Computed values

Calculations on Be3 P2 in P4_2/nmc, No. 137 with r2SCAN yield a density of 2.24 g/cm³ and a cohesive energy of 3.96 eV/atom. In the lab, Be3 P2 (cubic, anti-Mn2O3 type, Ia-3) shows a density of 2.25 g/cm³ (298 K). With PET-MAD-S 1.6 (machine-learned potential), we obtain for K1 Na1 S4 Ta2 in P-3m1, No. 164 (remark: without LO-TO splitting) a highest zone-center phonon of 361 cm⁻¹. With HSE06, we obtain for the Mg_Cu defect in Ag1 Cd1 Cu1 Se4 Sn1 in I-4, No. 82 a transition level above valence band (+1/0) of 0.61 eV and a transition level below conduction band (+1/0) of 0.00 eV. Calculations on Mg1 Mo1 Pd6 in P4/mmm, No. 123 with r2SCAN yield a density of states within about 0.2 eV of the Fermi level of 0.451 states/eV per atom. Calculations on Be2 Te3 Zn1 in Cc, No. 9 with r2SCAN+rVV10 yield a Debye mean of the sound speeds of 2.85 km/s, a highest sound speed in any direction of 4.72 km/s, a lowest sound speed in any direction of 2.16 km/s, an acoustic impedance of a polycrystal of 23.7 MRayl and a least lattice thermal conductivity at 300 K by Cahill's model of 0.60 W/(m K). Calculations on Al2 In1 N4 Y1 in I-4, No. 82 (under biaxial strain of +4.5% in the (001) plane) with LDA yield an energy relative to the unstrained cell of 11.68 meV/atom and a mean in-plane stress, positive in tension of 2.689 GPa. With r2SCAN, we obtain for Fe8 Ga1 in I4/mmm, No. 139 a density of 7.97 g/cm³, an energy above competing phases of 18 meV/atom, a cohesive energy of 4.50 eV/atom and a states at Fermi level of 0.54 per eV per atom. With SG4, we obtain for Al1 In1 P1 Sb1 in P2_1/m, No. 11 a density of states within about 0.2 eV of the Fermi level of 0.331 states/eV per atom. Calculations on C1 F1 N2 Y1 in P2_1/m, No. 11 (calculated at 300 K) with r2SCAN yield a median speed (heat carriers along the worst direction) of 2.1 km/s and a median lifetime (heat carriers along the worst direction) of 7.4 ps. With r2SCAN+U, we obtain for beta-VO(SO4) (calculated at 300 K) an isochoric heat capacity of 2.25 MJ/(m³ K). With r2SCAN+rVV10, we obtain for SnP in P-3m1 a states at Fermi level with spin-orbit coupling of 0.20 per eV per atom. Calculations on Ca and Sr on each other's sites in Sr2CaBN3 in P4/mmm (charge: 0) with r2SCAN yield an energy to exchange two nearby atoms of -0.15 eV. With r2SCAN, we obtain for Ag2 P1 Se4 in Cmcm, No. 63 an interband ε2 (3 eV) of 6.7 and an interband ε2 (5 eV) of 5.7. With r2SCAN+rVV10, we obtain for Fd-3m YPt2(100) on Pnma MoO3(100) (remark: this method failed a lab check: work of separation) a work of separation of 3.17 J/m². With r2SCAN, we obtain for Ga1 Ni2 Ta1 in Fm-3m, No. 225 (calculated at 300 K) (remark: metallic, and in good metals electrons carry most of the heat; the lattice part leaves out scattering by electrons, so may be too high) a lattice thermal conductivity of 2.0 W/(m K), an isotopically pure lattice thermal conductivity of 2.0 W/(m K), a lattice thermal conductivity in 100 nm grains of 1.8 W/(m K), a lattice thermal diffusivity of 0.66 mm²/s, an isochoric heat capacity of 3.05 MJ/(m³ K) and a heat capacity weighted anharmonic linewidth percent of frequency of 7.0. Calculations on Fe1 La1 O5 Sn1 in P2_1, No. 4 with r2SCAN+U+rVV10 yield a density of 6.24 g/cm³ and an energy above competing phases of 46 meV/atom.